First-principles data

* (001)-oriented MgV4S8 surface (space group #216), 4.9 Å film: PBEsol+DMFT Sommerfeld coefficient γ 125.05 mJ/(mol K²)
* Sc3Co (space group #194): PBEsol+DMFT Sommerfeld coefficient γ 18.124 mJ/(mol K²)